{"compound": "cesium calcium phosphate (CsCaPO₄)", "space_group": "P6₃", "method": "r2SCAN", "magnetic moment [μB/formula unit]": 0.00}